Q: What does PBEsol+DMFT give for TaNbW2 (space group Fm-3m)?
A: The Sommerfeld coefficient is 6.600 mJ/(mol K²).